First-principles data

SCAN+rVV10 gives As substituting for Se (site 2 of 3) in Cs2La2SSe3 in P3m1 (16.7% As) a total magnetization of the cell of 1 μ_B and a largest atomic spin magnetic moment of 0.397 μ_B. vdW-DF2 gives Zr at the Tl position in PbTl2OsO6 in R-3 (substituted fraction x = 1/6) (remark: doubtful: the cell isn't fully relaxed) a total magnetization of the cell of 0.000 μ_B and a largest atomic spin magnetic moment of 0.006 μ_B.